Computed values

[PET-MAD, anharmonic (SCPH), at 300 K, on a structure that the potential relaxed and DFT didn't] HfZrF8 (P-42m), temperature: 300: V(300 K) from SCPH with an ML potential = 11.03 Å³/atom
[r²SCAN] anti-rutile Ti2N: r2SCAN plasma frequency = 3.94 eV, ρ(300 K) for 8 nm × 8 nm wire from r2SCAN = 18.5 μΩ cm, r2SCAN electron-phonon resistivity at 77 K in the Ziman approximation = 1.48 μΩ cm, temperature coefficient of resistivity (TCR) due to electron-phonon scattering at 300 K = 0.45 % per K, Drude mean free time of electrons at 300 K from the r2SCAN functional = 13.6 fs, r2SCAN electrical resistivity anisotropy ratio (max/min) = 2.91
[PBE] tetragonal PtS: CBM effective mass = 1.02 m_e
[r²SCAN] LaPt2In (P63/mmc): formation enthalpy = -1.0 eV per atom
[PBEsol] HoAgSb2 (P4/nmm): lowest plasma frequency ωp along any direction = 2.95 eV, largest principal plasma frequency = 5.68 eV, √⟨v_F²⟩ = 8.70 10⁵ m/s, ρλ figure of merit = 19.6 10⁻¹⁶ Ω m², ρλ figure of merit along the optimum axis = 15.5 10⁻¹⁶ Ω m², highest ρλ among the transport axes = 41.1 10⁻¹⁶ Ω m²
[PBE] cubic perovskite CsCdF3 (Pm-3m): net spin moment = 0.0 μB/atom
[r²SCAN] RbNaTa2O6 (R3m): theoretical minimum direct energy gap = 2.85 eV
[r²SCAN+D3] La2MgH2 (I4/mmm): net spin moment = 0.0 μB/atom
[MACE-MPA-0+D3(BJ) (machine-learned potential)] As4S3Se3 (Cm), free-standing 2D crystal, 2 layers thick: energy of cleavage = 0.3 J/m2
[PBEsol] TaNbSb2O10 (Pm), -1.5% (100) biaxial strain: theoretical VBM–CBM gap = 1.6 eV
[r²SCAN] CaAu2 (I4/mmm): mass per unit volume = 11.24 g/cm³, formation energy ΔEcp relative to the most competing phases = 56 meV per atom, cohesive energy (E_coh) = 3.68 eV per atom, DOS(EF) = 0.35 per eV per atom
[r²SCAN, for the best-conducting or the mean polarisation] MgOsSi (P4/nmm), wavelength: 633, thickness: 10: Epl of the lowest plasmon mode (best-conducting or average polarization) = 20.42 eV